Computed values

Zn3O5C (space group C2), no spin; r2SCAN+rVV10; E_f -1.54 eV atom⁻¹
ZnV3 (space group Cmmm); DFT (PBEsol); E_f -0.02 eV atom⁻¹
K3VO4 (potassium orthovanadate) (space group I-42m); r2SCAN+rVV10; E_f -2.34 eV atom⁻¹
Li2MnTiSe4 (space group P2/m); DFT (r2SCAN); E_f -1.24 eV atom⁻¹
Al3Pd4Si (space group R3); DFT (r2SCAN); E_f -0.82 eV atom⁻¹
Y8Pd2Zn (space group C2/m); DFT (r2SCAN); E_f -0.38 eV atom⁻¹
Bi2MgO6 (space group C2/m); SevenNet-l3i5 (machine-learned potential); E_f -1.08 eV atom⁻¹
AlZnNiSc (space group F-43m); r2SCAN+rVV10; E_f -0.51 eV atom⁻¹
Ni4Nb9Ge (space group I4/mcm); DFT (r2SCAN); E_f -0.23 eV atom⁻¹
CeWO4 (space group C2/c); DFT (PBEsol); E_f -2.66 eV atom⁻¹
RuTa (space group Pmma); DFT (r2SCAN); E_f -0.40 eV atom⁻¹
Zr32C31 (space group Pm-3m); DFT (r2SCAN); E_f -1.00 eV atom⁻¹